Calculated properties

Crystal; Symmetry; Theory; Result
B6ScTaZr; R3m; r2SCAN; magnetic moment per formula unit 0.00 μB
SrRuO3 (monostrontium ruthenate); Imma; PBEsol; net moment per formula unit 0.00 μB